DFT results

At the PET-OMat-S (machine-learned potential) level, GaO (Immm) shows a mean κ<sub>lat</sub> (T = 300 K) of 10.12 W/(m K) and an average lattice thermal conductivity of the isotopically pure crystal at 300 K of 10.17 W/(m K).
According to PET-OMat-S (machine-learned potential), ordered Sn<sub>0.25</sub>Si<sub>0.75</sub> (P-6m2) (+1% strain applied along the [0001] axis) has a mean κ<sub>lat</sub> (T = 300 K) of 31.65 W/(m K), a lattice contribution to the thermal conductivity normal to the c axis at 300 K of 38.17 W/(m K), a κ<sub>ph</sub> ∥ c at 300 K of 18.63 W/(m K) and an average lattice thermal conductivity of the isotopically pure crystal at 300 K of 34.34 W/(m K).
According to PET-OMat-S (machine-learned potential), β-SrCN<sub>2</sub> (R-3m) has a mean κ<sub>lat</sub> (T = 300 K) of 6.040 W/(m K), a lattice contribution to the thermal conductivity normal to the c axis at 300 K of 5.925 W/(m K), a κ<sub>ph</sub> ∥ c at 300 K of 6.268 W/(m K) and an average lattice thermal conductivity of the isotopically pure crystal at 300 K of 6.056 W/(m K).
At the r2SCAN level, HgZn<sub>2</sub>SSe<sub>2</sub> (Imm2) shows a mean κ<sub>lat</sub> (T = 300 K) of 2.255 W/(m K) and an average lattice thermal conductivity of the isotopically pure crystal at 300 K of 2.296 W/(m K).
At the PET-MAD-S 1.6 (machine-learned potential) level, ordered Mg<sub>0.75</sub>Cd<sub>0.25</sub>Te (P-43m) (-0.5% strain applied along the [111] axis) shows a mean κ<sub>lat</sub> (T = 300 K) of 7.008 W/(m K), a lattice contribution to the thermal conductivity normal to the c axis at 300 K of 7.057 W/(m K), a κ<sub>ph</sub> ∥ c at 300 K of 6.910 W/(m K) and an average lattice thermal conductivity of the isotopically pure crystal at 300 K of 7.206 W/(m K).
According to PBEsol, Zn<sub>2</sub>ZrO<sub>4</sub> (Imma) (remark: doubtful: two programs disagree under PBEsol) has a mean κ<sub>lat</sub> (T = 300 K) of 4.533 W/(m K) and an average lattice thermal conductivity of the isotopically pure crystal at 300 K of 4.574 W/(m K).